First-principles data

formula & space group & functional & result \\
\hline
GaInN2 & No. 6 & PET-OMat-S (machine-learned potential) & volume of the conventional unit cell (12 atoms) 140.1 Å³; volume per atom 11.68 Å³ \\
spinel zinc cobaltite & - & r2SCAN meta-GGA & volume of the conventional unit cell (Z = 8) 524.7 Å³ \\
Hg4Zn4SeSTe6 & No. 1 & PET-OMat-S (machine-learned potential) & volume of the conventional unit cell 497.2 Å³; number of formula units Z 1; volume per atom 31.08 Å³ \\
Sc2Mn2Ni3Rh & No. 69 & SevenNet-l3i5 (machine-learned potential) & volume of the conventional unit cell 452.8 Å³; number of formula units Z 4 \\